First-principles data

We ran r²SCAN + SOC on holes in PtSnTe (Pca21) (remark: The undoped crystal's own electrons and holes change the coefficient by 10 μV/K or more up to 10¹⁹ per cm³ at 300 K, up to 10²⁰ at 600 K and up to 10²⁰ at 900 K, and the second set's often at heavier doping and lower temperature too. Those values hang on the gap, and on giving electrons and holes the same relaxation time. r2SCAN usually makes a gap too narrow. HSE06 gives these bands a gap of 0.17 eV) and found that its thermopower at 900 K for a doping level of 1e+18 cm⁻³ is 48 μV K⁻¹, its thermopower at 900 K for a doping level of 1e+19 cm⁻³ is 61 μV K⁻¹, its thermopower at 900 K for a doping level of 1e+20 cm⁻³ is 154 μV K⁻¹ and its thermopower at 900 K for a doping level of 1e+21 cm⁻³ is 126 μV K⁻¹.